formula & symmetry & theory & result \\
\hline
Ba3O2 & I41md & r²SCAN+rVV10 & average O Bader charge -1.47 e \\
GdAl22O34 & P-1 & r2SCAN & average Gd Bader charge 1.65 e; average Al Bader charge 2.58 e; average O Bader charge -1.72 e \\